Computed values

When LiTl<sub>2</sub>AgS<sub>4</sub> in I-4 is calculated with r²SCAN+rVV10, the field gradient Vzz (Li) is 0.023 ×10²¹ V/m², the field gradient's asymmetry (Li) is 0.00, the quadrupole coupling size (Li) is 0.023 MHz, the highest NQR line (Li) is 0.011 MHz, the field gradient Vzz (Ag) is 0.50 ×10²¹ V/m² and the field gradient's asymmetry (Ag) is 0.00. We ran r²SCAN+rVV10 on a sheet of FeCl2 (two layers, turned 180°, Cl over Cl) and found that its lattice constant a is 3.492 Å, its mean distance to the nearest neighbour is 2.451 Å, its height between the outermost atoms is 9.182 Å and its spacing of the two layers' centres is 6.395 Å.